Computed values

Li2CdTiTe4 (I-42m, #121) was studied in DD-r²SCANH with spin-orbit coupling, where its lowest direct band-to-band transition energy minus band gap in DD-r2SCANH equals 0.52 eV.

Within DD-r²SCANH with spin-orbit coupling, BaCuSeF (P4/nmm, #129) is found to have a lowest direct band-to-band transition energy minus band gap in DD-r2SCANH of 0.00 eV.

Within DD-r²SCANH with spin-orbit coupling, ZnB2O4 (I-4) is found to have a lowest direct band-to-band transition energy minus band gap in DD-r2SCANH of 0.35 eV.

BaSi(BO3)2 (R-3c, #167) was studied in DD-r²SCANH with spin-orbit coupling, where its lowest direct band-to-band transition energy minus band gap in DD-r2SCANH equals 0.05 eV.

Within DD-r²SCANH with spin-orbit coupling, Cu2ZnI4 (I-42m, #121) is found to have a lowest direct band-to-band transition energy minus band gap in DD-r2SCANH of 0.00 eV.

Within DD-r²SCANH with spin-orbit coupling, Sr4As2O (I4/mmm, #139) is found to have a lowest direct band-to-band transition energy minus band gap in DD-r2SCANH of 0.06 eV.

LiBaScS3 (Cmcm, #63) was studied in DD-r²SCANH with spin-orbit coupling, where its lowest direct band-to-band transition energy minus band gap in DD-r2SCANH equals 0.26 eV.

Within DD-r²SCANH with spin-orbit coupling, Rb2Zn2O3 (C2/m) is found to have a lowest direct band-to-band transition energy minus band gap in DD-r2SCANH of 0.00 eV.

Within DD-r²SCANH with spin-orbit coupling, AsSe2 (C2) is found to have a lowest direct band-to-band transition energy minus band gap in DD-r2SCANH of 0.11 eV.